Q: What does GGA-PBEsol give for Au$_5$Co in Cmmm, #65 (NSP calculation)?
A: The density of states within about 0.4 eV of the Fermi energy is 1.308 states/eV per atom.